cubic YbPdH<sub>3</sub> (Pm-3m) was studied in DFT-r2SCAN, where its temperature coefficient of resistivity at 300 K equals 0.65 % per K, its 77 K resistivity equals 0.54 μΩ·cm, its 300 K resistivity of a 8 nm line along the most conductive of the three axes equals 13 μΩ·cm, its current-weighted carrier mean free path ℓ (300 K) equals 21 nm, its Drude scattering time τ at 300 K equals 30 fs and its κ<sub>e</sub> (Wiedemann–Franz, 300 K) equals 86 W/(m K).
Within DFT-r2SCAN, ullmannite-type NiSbSe is found to have a temperature coefficient of resistivity at 300 K of 0.36 % per K, a 77 K resistivity of 4.9 μΩ·cm, a 300 K resistivity of a 8 nm line along the most conductive of the three axes of 71 μΩ·cm, a current-weighted carrier mean free path ℓ (300 K) of 9.8 nm, a Drude scattering time τ at 300 K of 18 fs and a κ<sub>e</sub> (Wiedemann–Franz, 300 K) of 23 W/(m K).
orthorhombic CaNiSi<sub>2</sub> (Cmcm) was studied in DFT-r2SCAN, where its temperature coefficient of resistivity at 300 K equals 0.38 % per K, its 77 K resistivity equals 2.5 μΩ·cm, its 300 K resistivity of a 8 nm line along the most conductive of the three axes equals 26 μΩ·cm, its current-weighted carrier mean free path ℓ (300 K) equals 7.4 nm, its Drude scattering time τ at 300 K equals 10 fs and its κ<sub>e</sub> (Wiedemann–Franz, 300 K) equals 39 W/(m K).
Within PBEsol + spin-orbit coupling, hexagonal TaRu<sub>3</sub> (P-6m2) is found to have a temperature coefficient of resistivity at 300 K of 0.36 % per K, a 77 K resistivity of 3.1 μΩ·cm, a 300 K resistivity of a 8 nm line along the most conductive of the three axes of 22 μΩ·cm, a current-weighted carrier mean free path ℓ (300 K) of 4.3 nm, a Drude scattering time τ at 300 K of 6.6 fs and a κ<sub>e</sub> (Wiedemann–Franz, 300 K) of 36 W/(m K).
orthorhombic Ba<sub>4</sub>CaMg<sub>3</sub> (Pmmm) was studied in DFT-r2SCAN, where its temperature coefficient of resistivity at 300 K equals 0.34 % per K, its 77 K resistivity equals 18 μΩ·cm, its 300 K resistivity of a 8 nm line along the most conductive of the three axes equals 79 μΩ·cm, its current-weighted carrier mean free path ℓ (300 K) equals 3.7 nm, its Drude scattering time τ at 300 K equals 9.0 fs and its κ<sub>e</sub> (Wiedemann–Franz, 300 K) equals 9.1 W/(m K).
Within DFT-r2SCAN, Heusler ScCu<sub>2</sub>Ga (Fm-3m) is found to have a temperature coefficient of resistivity at 300 K of 0.35 % per K, a 77 K resistivity of 3.2 μΩ·cm, a 300 K resistivity of a 8 nm line along the most conductive of the three axes of 29 μΩ·cm, a current-weighted carrier mean free path ℓ (300 K) of 8.1 nm, a Drude scattering time τ at 300 K of 11 fs and a κ<sub>e</sub> (Wiedemann–Franz, 300 K) of 42 W/(m K).
Within DFT-r2SCAN, monoclinic Zr<sub>6</sub>N<sub>5</sub> (C2/m) is found to have a temperature coefficient of resistivity at 300 K of 0.44 % per K, a 77 K resistivity of 3.6 μΩ·cm, a 300 K resistivity of a 8 nm line along the most conductive of the three axes of 54 μΩ·cm, a current-weighted carrier mean free path ℓ (300 K) of 4.2 nm, a Drude scattering time τ at 300 K of 7.9 fs and a κ<sub>e</sub> (Wiedemann–Franz, 300 K) of 17 W/(m K).
fluorite-type AuGa<sub>2</sub> was studied in DFT-r2SCAN, where its temperature coefficient of resistivity at 300 K equals 0.35 % per K, its 77 K resistivity equals 2.1 μΩ·cm, its 300 K resistivity of a 8 nm line along the most conductive of the three axes equals 21 μΩ·cm, its current-weighted carrier mean free path ℓ (300 K) equals 11 nm, its Drude scattering time τ at 300 K equals 7.9 fs and its κ<sub>e</sub> (Wiedemann–Franz, 300 K) equals 71 W/(m K).
rhombohedral LaRh<sub>3</sub> (R-3m) was studied in DFT-r2SCAN, where its temperature coefficient of resistivity at 300 K equals 0.34 % per K, its 77 K resistivity equals 20 μΩ·cm, its 300 K resistivity of a 8 nm line along the most conductive of the three axes equals 100 μΩ·cm, its current-weighted carrier mean free path ℓ (300 K) equals 1.5 nm, its Drude scattering time τ at 300 K equals 3.8 fs and its κ<sub>e</sub> (Wiedemann–Franz, 300 K) equals 8.0 W/(m K).
Within PBEsol + spin-orbit coupling, tetragonal La<sub>2</sub>RhIrB<sub>2</sub>N<sub>2</sub> (P-4m2) is found to have a temperature coefficient of resistivity at 300 K of 0.43 % per K, a 77 K resistivity of 2.5 μΩ·cm, a 300 K resistivity of a 8 nm line along the most conductive of the three axes of 53 μΩ·cm, a current-weighted carrier mean free path ℓ (300 K) of 12 nm, a Drude scattering time τ at 300 K of 18 fs and a κ<sub>e</sub> (Wiedemann–Franz, 300 K) of 32 W/(m K).
tetragonal Ta<sub>8</sub>Rh (I4/mmm) was studied in DFT-r2SCAN, where its temperature coefficient of resistivity at 300 K equals 0.35 % per K, its 77 K resistivity equals 4.2 μΩ·cm, its 300 K resistivity of a 8 nm line along the most conductive of the three axes equals 20 μΩ·cm, its current-weighted carrier mean free path ℓ (300 K) equals 4.7 nm, its Drude scattering time τ at 300 K equals 7.8 fs and its κ<sub>e</sub> (Wiedemann–Franz, 300 K) equals 31 W/(m K).
orthorhombic Ca<sub>3</sub>Mg<sub>4</sub>In<sub>4</sub> (Immm) was studied in DFT-r2SCAN, where its temperature coefficient of resistivity at 300 K equals 0.35 % per K, its 77 K resistivity equals 6.6 μΩ·cm, its 300 K resistivity of a 8 nm line along the most conductive of the three axes equals 39 μΩ·cm, its current-weighted carrier mean free path ℓ (300 K) equals 6.9 nm, its Drude scattering time τ at 300 K equals 10 fs and its κ<sub>e</sub> (Wiedemann–Franz, 300 K) equals 22 W/(m K).
fluorite PaO<sub>2</sub> was studied in DFT-r2SCAN, where its temperature coefficient of resistivity at 300 K equals 0.46 % per K, its 77 K resistivity equals 2.4 μΩ·cm, its 300 K resistivity of a 8 nm line along the most conductive of the three axes equals 60 μΩ·cm, its current-weighted carrier mean free path ℓ (300 K) equals 4.2 nm, its Drude scattering time τ at 300 K equals 13 fs and its κ<sub>e</sub> (Wiedemann–Franz, 300 K) equals 20 W/(m K).
D022 TaPd<sub>3</sub> was studied in DFT-r2SCAN, where its temperature coefficient of resistivity at 300 K equals 0.36 % per K, its 77 K resistivity equals 1.6 μΩ·cm, its 300 K resistivity of a 8 nm line along the most conductive of the three axes equals 22 μΩ·cm, its current-weighted carrier mean free path ℓ (300 K) equals 16 nm, its Drude scattering time τ at 300 K equals 24 fs and its κ<sub>e</sub> (Wiedemann–Franz, 300 K) equals 74 W/(m K).
rhombohedral Ti<sub>8</sub>C<sub>5</sub> (R-3m) was studied in DFT-r2SCAN, where its temperature coefficient of resistivity at 300 K equals 0.48 % per K, its 77 K resistivity equals 2.3 μΩ·cm, its 300 K resistivity of a 8 nm line along the most conductive of the three axes equals 79 μΩ·cm, its current-weighted carrier mean free path ℓ (300 K) equals 9.5 nm, its Drude scattering time τ at 300 K equals 30 fs and its κ<sub>e</sub> (Wiedemann–Franz, 300 K) equals 17 W/(m K).
orthorhombic Ag<sub>3</sub>Sn (Imm2) was studied in PBEsol + spin-orbit coupling, where its temperature coefficient of resistivity at 300 K equals 0.34 % per K, its 77 K resistivity equals 1.7 μΩ·cm, its 300 K resistivity of a 8 nm line along the most conductive of the three axes equals 17 μΩ·cm, its current-weighted carrier mean free path ℓ (300 K) equals 15 nm, its Drude scattering time τ at 300 K equals 12 fs and its κ<sub>e</sub> (Wiedemann–Franz, 300 K) equals 94 W/(m K).